Computed values

compound	symmetry	functional	volume of the unit cell (Z = 1) [Å³]
Sc2RePt3Si4	P-4m2	PBEsol	161.5